## MnNb8 (#139)
DFT (r2SCAN) results
unit cell volume: 315.4 Å³
number of formula units Z: 2

## Zn2MgTe3 (#36)
r2SCAN+D4 results
unit cell volume (24 atoms): 718.2 Å³

## TaBSe (R-3m)
r2SCAN+rVV10 results
unit cell volume (hexagonal axes, 18 atoms): 271.1 Å³

## Mo3Se2S4 (#1)
GFN1-xTB (tight binding) results
remark: doubtful: it relaxed to a cell whose proportions differ from the given one's by over 8%
unit cell volume (Z = 1): 166.5 Å³
volume per atom: 18.50 Å³

## Mo2W2S3Se5 (#156)
PBE+D3(BJ) results
unit cell volume (12 atoms): 225.8 Å³
volume per atom: 18.82 Å³

## dibarium nitride (#164)
r2SCAN+rVV10 results
unit cell volume (3 atoms): 103.7 Å³

## YTiZr (P3m1)
rev-vdW-DF2 results
unit cell volume (Z = 1): 69.67 Å³

## AlGa2Sc2N5 (#160)
SevenNet-0 (machine-learned potential) results
unit cell volume (hexagonal axes): 302.6 Å³
number of atoms in the cell: 30